Calculated properties

| compound | space group | functional | result |
|---|---|---|---|
| BiAg3Y2Se6 | #12 | r²SCAN | bulk modulus 61 GPa |
| GaAl2Zr6C3 | #12 | r²SCAN | lowest optical phonon at the zone centre (negative if imaginary) 84.63 cm⁻¹ |